{"formula": "As3 Fe5 Sb1", "sg": "Imm2", "case": "+2.25% shear deformation between [001] and [100]", "xc": "PBEsol+DMFT", "electronic heat capacity coefficient γ [mJ/(mol K²)]": 93.15}
{"formula": "Ag2Ga2Al3", "sg": "P-1", "xc": "r2SCAN meta-GGA", "energy above hull [meV/atom]": 100, "cohesive energy [eV/atom]": 3.09, "states at Fermi level [per eV per atom]": 0.32, "unenhanced Sommerfeld coefficient [mJ/(mol K²)]": 5.18, "density [g/cm³]": 6.19}
{"formula": "C12H16N6Zn", "sg": "Fddd", "xc": "r2SCAN+rVV10", "isochoric heat capacity (50 K) [J/(mol K)]": 70, "isochoric heat capacity (100 K) [J/(mol K)]": 154, "isochoric heat capacity (200 K) [J/(mol K)]": 259, "isochoric heat capacity (298 K) [J/(mol K)]": 343, "isochoric heat capacity (600 K) [J/(mol K)]": 536, "isochoric heat capacity (1000 K) [J/(mol K)]": 672}
{"formula": "Ga1 Rh5 Ta2", "sg": "Pbam", "xc": "r2SCAN meta-GGA", "energy above hull [meV/atom]": 0.0, "cohesive energy [eV/atom]": 6.46, "states at Fermi level [per eV per atom]": 0.13, "unenhanced Sommerfeld coefficient [mJ/(mol K²)]": 2.40, "density [g/cm³]": 13.5, "formation energy with spin-orbit coupling [eV/atom]": -0.715}
{"formula": "Co1 Pt2(001) surface", "sg": "Cmcm", "case": "9.5 Å thick film", "xc": "PBEsol+DMFT", "electronic heat capacity coefficient γ [mJ/(mol K²)]": 67.20}
{"formula": "F6 Mo1 Ni1", "sg": "R-3", "xc": "r2SCAN+U", "vibrational entropy (50 K) [J/(mol K)]": 12.8, "vibrational entropy (100 K) [J/(mol K)]": 49.6, "vibrational entropy (200 K) [J/(mol K)]": 126.4, "vibrational entropy (298 K) [J/(mol K)]": 188.0, "vibrational entropy (600 K) [J/(mol K)]": 314.4, "vibrational entropy (1000 K) [J/(mol K)]": 412.8}
{"formula": "Ag3 Au12 In1", "sg": "P-6m2", "xc": "r2SCAN meta-GGA", "energy above hull [meV/atom]": 6, "cohesive energy [eV/atom]": 3.33, "states at Fermi level [per eV per atom]": 0.30, "unenhanced Sommerfeld coefficient [mJ/(mol K²)]": 11.4, "density [g/cm³]": 16.45, "formation energy with spin-orbit coupling [eV/atom]": -0.072}
{"formula": "Cu1 Hf1 Ti4", "sg": "P4/mmm", "xc": "r2SCAN meta-GGA", "energy above hull [meV/atom]": 73, "cohesive energy [eV/atom]": 4.83, "states at Fermi level [per eV per atom]": 0.95, "unenhanced Sommerfeld coefficient [mJ/(mol K²)]": 13.44, "density [g/cm³]": 7.02, "formation energy with spin-orbit coupling [eV/atom]": 0.003}